derived from HSE06, and from the study of self-trapping (r2SCAN+rVV10, with the carrier's self-interaction removed), with any spin-orbit correction run on Bi2O5Te (Aem2) finished: computed Eg (incl. any SOC shift) − small electron polaron level depth = 2.31 eV
r2SCAN+rVV10 run on potassium plutonium chloride (KPuCl6) (C2/m) finished: Vzz(K) = -0.47 ×10²¹ V/m², K-site field-gradient asymmetry parameter = 0.05, unsigned quadrupole coupling constant (QCC) of K = 0.682 MHz, highest NQR transition frequency for K = 0.341 MHz
r2SCAN+rVV10 run on potassium tin antimonide (KSnSb) (P63mc) finished: elastic stiffness constant C11 = 52.6 GPa, elastic stiffness constant C12 = 17.8 GPa, elastic stiffness constant C13 = 15.1 GPa, elastic stiffness constant C33 = 35.4 GPa, elastic stiffness constant C44 = 16.3 GPa
r2SCAN+rVV10 run on Ba2As2S5(2 1 0) surface (Pca21), terminated by Ba (out of Ba4S2), with S, S (out of AsS3), a half layer of S, AsS2 (out of AsS3), AsS2, Ba3S2 (out of Ba4S2) and As beneath finished: isotropic surface stress f (tensile positive) = 0.1 N/m
HSE06 + SOC run on CaAl2Si2-type Mg2BaAs2, electrons finished: Seebeck coefficient α for a doping density of 1e+18/cm³ at 900 K = -662 μV K⁻¹, Seebeck coefficient α for a doping density of 1e+19/cm³ at 900 K = -464 μV K⁻¹, Seebeck coefficient α for a doping density of 1e+20/cm³ at 900 K = -270 μV K⁻¹, Seebeck coefficient α for a doping density of 1e+21/cm³ at 900 K = -102 μV K⁻¹
r2SCAN meta-GGA run on gold germanide (Au3Ge) (I4/mmm) finished: bulk modulus B = 127 GPa
r2SCAN meta-GGA run on A15 chromium finished: high-energy cut-off of the phonon spectrum = 43 meV
r2SCAN meta-GGA run on indium antimonide (InSb) finished: shear modulus G = 23 GPa, Young's modulus of elasticity = 58 GPa [measured: shear modulus 24.2 GPa (zincblende, isotropic polycrystal average), Young's modulus 61.9 GPa (zincblende, isotropic polycrystal average)]
r2SCAN meta-GGA run on yttrium vanadium manganese carbide (Y2VMnC3) (C2/m) finished: net magnetization = 0.00 μB/atom
r2SCAN+U run on nickel palladium oxide (Ni2PdO4) (Cmmm) (remark: without LO-TO splitting) finished: highest optical phonon frequency at Γ = 608 cm^-1
HSE06 hybrid DFT run on GeSe2 (I41/amd) finished: lowest q = 0 optical phonon frequency ν_opt (minus sign if imaginary) = -83.12 cm^-1
r2SCAN meta-GGA run on In4NPAs2 (P3m1), +1.5% biaxial strain in the (10-10) plane finished: c-axis length = 13.67 Å, density ρ = 5.482 g/cm³, ⟨dNN⟩ = 2.443 Å, minimum first-shell distance around In = 2.176 Å, d_max from In to its first coordination shell = 2.677 Å, out-of-plane strain normal to (10-10) = -1.320 %
r2SCAN meta-GGA run on Ca2BiSbO6 (R3), neutral Bi interstitial, 40-atom cell finished: largest displacement of a host atom = 1.754 Å
r2SCAN meta-GGA run on Mn2Sr2O4Se (Pnma) finished: root-mean-square displacement of Sr along one axis at 0 K = 0.042 Å, root-mean-square displacement of Mn along one axis at 0 K = 0.042 Å, root-mean-square displacement of O along one axis at 0 K = 0.056 Å, root-mean-square displacement of Se along one axis at 0 K = 0.046 Å
r2SCAN+rVV10 run on strontium hydride iodide (SrHI) (P4/nmm) finished: ω_max = 1001 cm^-1, highest zone-center longitudinal optical phonon frequency = 1001 cm^-1, average phonon wavenumber = 341 cm^-1, first-moment Debye temperature = 655 K, max. phononic bandgap width = 594 cm^-1, zero-point vibrational energy (ZPVE) = 63.5 meV per atom
r2SCAN+rVV10 run on Ca2GeSe3 (P-3m1) finished: density ρ = 4.36 g/cm³, energy above the convex hull of competing phases = 75 meV per atom, atomization energy per atom = 4.33 eV/atom
r2SCAN with HSE06 band edges run on BaSi7N10 (Pc), N vacancy, site 2a at 0.22 0.16 0.34, in the growth that favours it most (remark: further charges may be stable) finished: defect formation energy at the valence band maximum (q = +3) = -1.53 eV, defect formation energy at the valence band maximum (q = +2) = -1.02 eV, defect formation energy at the valence band maximum (q = +1) = -0.51 eV, defect formation energy at the valence band maximum (q = 0) = 2.67 eV, defect formation energy at the valence band maximum (q = -1) = 6.51 eV, defect formation energy at the valence band maximum (q = -2) = 11.36 eV
HSE06 hybrid DFT run on gold copper oxide (AuCuO) (P21/m), +0.5% biaxial strain in the (100) plane finished: V/N = 15.4 Å3/atom
r2SCAN+rVV10 run on barium chromium selenide (BaCrSe3) (C2221) finished: unsigned quadrupole coupling constant (QCC) of Cr = 7.88 MHz, highest NQR transition frequency for Cr = 4.14 MHz
r2SCAN meta-GGA run on La-Sc-Zn compound LaScZn (P4/nmm) finished: D(EF) = 0.77 per eV per atom
r2SCAN+rVV10 run on IrTa9S20 (P-1) finished: net magnetization = 0.00 μB/atom
HSE06 hybrid DFT run on NaCaAsO4 (Pnma), (100) surface, ending in Ca over 2 O, from the bulk band edges finished: surface ionisation energy = 6.10 eV
r2SCAN+rVV10 shifted to the HSE06 gap run on potassium tin phosphide (K2SnP2) (Ibam) finished: computed E_onset − Eg = 0.33 eV, direct absorption onset at α = 10 μm⁻¹ = 2.82 eV, direct optical absorption coefficient α at λ = 589 nm = 0.00 per μm, photovoltaic efficiency limit of a 0.5 μm film from direct optical transitions = 11.3 %
r2SCAN+rVV10 run on HgGeSb2 (I-42d) finished: per-atom electron population of the occupied Sb(5s) states = 1.7, occupied Sb 5s band centre relative to EF = -9.67 eV, per-atom electron population of the occupied Sb(5p) states = 3.6, occupied Sb 5p band centre relative to EF = -3.10 eV
r2SCAN shifted to the HSE06 gap run on BaZr4P6O24 (R-3) finished: direct absorption onset at α = 1 μm⁻¹ = 6.47 eV, computed E_onset − Eg = 0.04 eV, direct absorption onset at α = 10 μm⁻¹ = 6.61 eV, direct optical absorption coefficient α at λ = 589 nm = 0.00 per μm, photovoltaic efficiency limit of a 0.5 μm film from direct optical transitions = 0.0 %
r2SCAN meta-GGA run on Ba-Sr-Pd compound BaSr3Pd (Pm-3m) finished: V/N = 46.6 Å3/atom
r2SCAN+D3(BJ) run on anorpiment (As2S3) (P-1) finished: harmonic mean of the directional hole effective masses = 1.330 mₑ, median photon energy of the optical transitions = 5.374 eV
HSE06 hybrid DFT run on cesium lutetium manganese selenide (CsLuMnSe3) (Cmcm) finished: computed lowest direct bandgap = 3.10 eV
MS2 run on tantalum iridium silicide (TaIrSi2) (Pmc21) finished: formation energy = -0.16 eV/atom
r2SCAN+D3(BJ) run on Ti4SnGeAs2Te4 (I-42m), at 1.5 GPa finished: lowest q = 0 optical phonon frequency ν_opt (minus sign if imaginary) = 73.54 cm^-1
r2SCAN+rVV10 run on MoW3Te6Se2 (P-6m2), at 600 K finished: phonon thermal conductivity = 10 W/m-K, lattice thermal conductivity κl in the absence of isotopic disorder = 11 W/m-K, κL at 100 nm grain size = 6.2 W/m-K, phonon thermal diffusivity Dph = 6.2 mm²/s, isochoric volumetric heat capacity = 1.68 MJ/(m³ K), heat-capacity-weighted anharmonic linewidth (% of frequency) = 0.71
r2SCAN meta-GGA run on lead scandium antimonate (Pb2ScSbO6) (R3) finished: net magnetization = 0.00 μB/atom